Calculated properties

Calculations on La₈As₃NS₃ (R3̄m, #166) with r2SCAN+rVV10 yield an average volume per atom of 28.0 Å^3/atom. Calculations on PbFCl-type TbOCl with r2SCAN yield a frequency of the strongest Raman-active phonon of 526 1/cm and an average high-frequency dielectric constant ε∞ of 4.04. Calculations on La₄PTe₃ (R3̄m, #166) with r2SCAN+rVV10 yield a 450 nm reflectance of 23 %, a 550 nm reflectance of 17 %, a 633 nm reflectance of 13 % and a 650 nm reflectance of 13 %. With PET-OMAD-S (machine-learned potential), we obtain for ZrTi₂Si₂ (P4/mbm, #127) a lowest zone-centre optic mode frequency (negative when imaginary) of 122.0 1/cm. With r2SCAN+rVV10, we obtain for Cs₃PrHo₂S₆ (C2/m, #12) a m*h,a of 0.74 m0, a hole effective mass along the b axis of 0.74 m0 and a hole effective mass perpendicular to the ab plane of 4.6 m0. With r2SCAN, we obtain for LuScO₃ (P6₃cm, #185) an average self-force constant of Lu of 218 N/m, an average self-force constant of Sc of 301 N/m and an average self-force constant of O of 188 N/m. Calculations on Ti3GeO (Cmcm) with r2SCAN yield a K0 of 176 GPa. With r2SCAN+rVV10, we obtain for CuMnTe₄ (P2/m, #10) a Fermi-level density of states of 0.48 per eV per atom. With MACE-MPA-0 (machine-learned potential), we obtain for Mg₃Rh₄Ga (P4/mmm, #123) a K0 of 122 GPa. With r2SCAN, we obtain for Ag3PS3 (R3c) an average volume per atom of 21.2 Å^3/atom. Calculations on NaBa₃Eu₃Si₆O₂₀ (Ama2, #40) with r2SCAN yield an energy above the ground-state hull of 0.0 meV atom⁻¹, a cohesive energy of the solid of 6.16 eV per atom and a ρ_calc of 4.65 g/cm³. With SCAN, we obtain for a W dopant on a Mo site (W_Mo) in MoCu₂Al₆ (P3̄m1, #164) (on 1 of 4 sublattice sites) (remark: doubtful: it includes the strain energy of another functional's geometry) an energy of substitution of 0.76 eV. Calculations on MgCN₂ (R3̄m, #166) (+0.75% [112̄0]/[11̄00] shear strain) with PBEsol yield a lowest zone-centre optic mode frequency (negative when imaginary) of 253.4 1/cm, a mean electronic dielectric constant ε∞ of 3.420 and a long-wavelength refractive index n∞ averaged over polarisation directions of 1.849. Calculations on LaNbO₄ (Cmc2₁, #36) with r2SCAN yield a formation enthalpy of -3.39 eV per atom. Calculations on YHPo (P6̄m2, #187) with r2SCAN yield a VB1–VB2 splitting of 0.10 eV. With HSE06, we obtain for KTe (Pbam, #55) (at the lattice parameters of RbTe) a calculated lowest direct bandgap of 1.555 eV. Calculations on Gd₂ZnPo₂O₆(SO₄)₂ (P1̄, #2) with r2SCAN yield a magnetization M of 0.00 μB/atom. Calculations on W on V's site in V2O3(SeO3)2 (P21/c) (site 4e at 0.04 0.17 0.43) with HSE06 yield a transition level ε(+/0) measured from the VBM of 2.34 eV and a transition level ε(+/0) measured down from the CBM of 0.96 eV. Calculations on CuPO₃ (C2/m, #12) with r2SCAN yield an energy above the ground-state hull of 154 meV atom⁻¹, a cohesive energy of the solid of 4.78 eV per atom and a ρ_calc of 3.42 g/cm³. Calculations on BaV2SiO8 (P-3) with r2SCAN shifted to the HSE06 gap yield a threshold energy for direct absorption of 1 per micrometer of 4.97 eV, a calculated absorption onset relative to the band gap of 0.11 eV, a threshold energy for direct absorption of 10 per micrometer of 5.07 eV, an α at 589 nm (direct transitions only) of 0.00 per μm and an ideal solar cell efficiency for a 0.5 μm thick absorber with direct absorption only of 0.0 %. Calculations on AuRhO₂ (P6₃/mmc, #194) with r2SCAN yield a K0 of 189 GPa. With r2SCAN, we obtain for Mn₂CoGe (P4/mmm, #123) a Fermi-level density of states of 0.29 per eV per atom. Calculations on an O dopant on a P site (O_P) in ordered GaAs₀.₂₅P₀.₇₅ (P4̄3m, #215) (defect formation energy minimized over growth conditions) with r2SCAN with HSE06 band edges yield an E_form at the VBM (q = +1) of 1.26 eV, an E_form at the VBM (q = 0) of 2.53 eV and an E_form at the VBM (q = -1) of 3.42 eV. With r2SCAN, we obtain for ScHfAu6 (C2/m) an electric field gradient Vzz at Sc of 1.17 ×10²¹ V/m², a η of the EFG at Sc of 0.38, a magnitude of CQ(Sc) of 6.22 MHz, a highest zero-field quadrupole resonance frequency of the Sc nuclei of 1.31 MHz and an electric field gradient Vzz at Hf of 7.52 ×10²¹ V/m². With r2SCAN, we obtain for TiPd₃Au (P1̄, #2) a Ti 3d orbital occupancy per atom of 2.7, a mean energy of the filled titanium 3d states measured from the Fermi level of -2.62 eV, a Pd 4d orbital occupancy per atom of 9.3, a mean energy of the filled palladium 4d states measured from the Fermi level of -3.10 eV, an Au 5d orbital occupancy per atom of 9.6 and a mean energy of the filled gold 5d states measured from the Fermi level of -5.02 eV. With r2SCAN, we obtain for LaAgAl₂Si (I4mm, #107) an absorption cross section per particle volume (C_abs/V) for a small sphere immersed in water, 400 to 700 nm of 13 μm²/μm³ and an absorption cross section per particle volume (C_abs/V) for a small sphere immersed in water, 700 to 1350 nm of 4.9 μm²/μm³. Calculations on melt-quenched amorphous Hf₂₆.₄Sc₁₄.₂O₂₉.₇N₂₉.₇ with r2SCAN+rVV10 (remark: a learned potential made the glass) yield a phonon heat capacity Cv(500 K) in the harmonic approximation of 0.356 J/g·K and a phonon heat capacity Cv(600 K) in the harmonic approximation of 0.368 J/g·K. Calculations on monoclinic AlNbO₄ (ε_[010] = -0.75%, uniaxial) with PBEsol (remark: doubtful) yield an average electron effective mass of 1.31 m0. With r2SCAN+rVV10 with HSE06 band edges, we obtain for P-1 HfZrO4(110) [baddeleyite (110)] on R-3 ZnSnF6(11-20) a hole barrier from HfZrO₄ into ZnSnF₆ of 1.97 eV and an electron barrier from ZnSnF₆ into HfZrO₄ of 1.01 eV. With MS2, we obtain for MgC₂ (P4₂/mnm, #136) an average volume per atom of 12.6 Å^3/atom. Calculations on LiMnAlF₆ (P3̄1c, #163) with r2SCAN+U yield a magnetization M of 0.00 μB/atom. With r2SCAN, we obtain for LaYPt₂ (Amm2, #38) a real part of the dielectric constant at a wavelength of 633 nm of 7.6 and an imaginary part of the dielectric constant at a wavelength of 633 nm of 10.